Computed values

YO2(0 1 0) surface [C2/m], 7.4 Å thick film / LAK / E_vac − E_CBM 1.35 eV
CoAuO2 [R-3m] / r2SCAN+U / highest LO frequency of the IR-active modes 699 cm-1
Fe5NiIr6 [Cmmm] / r²SCAN / absolute value of the spin moment μS at the Fe site (SOC included) 3.32 Bohr magnetons / absolute value of the spin moment μS at the Ni site (SOC included) 0.98 Bohr magnetons
GaV2O6 [P42nm] / r2SCAN+U / electron effective mass for density of states calculations 11 m_0 / effective DOS Nc (T = 300 K) 8.5e+20 cm⁻³ / E(next same-spin CB) − E(lowest CB) 0.00 eV / mh* 20 m_0 / effective hole mass for density of states calculations 23 m_0 / valence band effective density of states Nv at 300 K 2.7e+21 cm⁻³
Zn3In2S6 [P3m1] / r2SCAN+rVV10 / minimum Zn–S interatomic distance 2.24 Å / minimum In–S interatomic distance 2.45 Å
monazite-type SrSeO4, vacancy on the O sublattice, site multiplicity 4, Wyckoff letter e, coordinates 0.41 0.22 0.12 / DD-RSH-CAM (remark: further charges may be stable) / trap level Et − Ev (+2/0) 3.28 eV / trap depth Ec − Et (+2/0) 5.36 eV
VMnB4 [P6/mmm] / r2SCAN with spin–orbit coupling / total spin magnetisation (μ₀M_spin) 0.56 T
YZn2Ge2 [Cmcm] / r²SCAN / Y 4d orbital occupancy per atom 2.3 / DOS-weighted average of E − EF over occupied Y 4d states -2.60 eV / Zn 3d orbital occupancy per atom 10 / DOS-weighted average of E − EF over occupied Zn 3d states -7.99 eV / Ge 4s orbital occupancy per atom 1.5 / DOS-weighted average of E − EF over occupied Ge 4s states -8.34 eV
MgCd4Se5 [I-4], Cd interstitial / r2SCAN+rVV10 with HSE06 band edges (remark: further charges may be stable) / trap level Et − Ev (+2/+1) 1.72 eV / trap depth Ec − Et (+2/+1) 0.22 eV / trap level Et − Ev (+1/0) 1.86 eV / trap depth Ec − Et (+1/0) 0.08 eV
CuZnSnO4 [Imma] / HSE / calculated smallest direct gap 2.95 eV / calculated Eg^SOC 2.95 eV
CaFeV(P2O7)2 [P1] / r2SCAN+U and HSE06 (remark: signs depend on the cell's orientation) / e21 0.08 C/m² / e22 0.16 C/m² / e23 0.06 C/m² / e24 -0.25 C/m² / e25 -0.07 C/m² / e26 -0.07 C/m²
CsZnNpTe3 [Cmcm] / r2SCAN+rVV10 / electron effective mass for density of states calculations 0.58 m_0 / effective DOS Nc (T = 300 K) 1.1e+19 cm⁻³ / E(next same-spin CB) − E(lowest CB) 0.20 eV / energy separation to the opposite-spin conduction band minimum 0.29 eV / mh* 0.60 m_0 / effective hole mass for density of states calculations 1.3 m_0
CoIrGa2 [Fm-3m] / r²SCAN / Fermi-level density of states 0.25 per eV per atom
InGa3O6 [P-1] / r²SCAN / magnetization M 0.00 μB/atom
ScZrPt2 [Cmcm] / r²SCAN / ΔHf -1.23 eV atom⁻¹
La2Pt4CuGa3 [P-4m2] / r²SCAN / intensity reflection coefficient at 450 nm 48 % / intensity reflection coefficient at 550 nm 50 % / intensity reflection coefficient at 633 nm 59 % / intensity reflection coefficient at 650 nm 60 %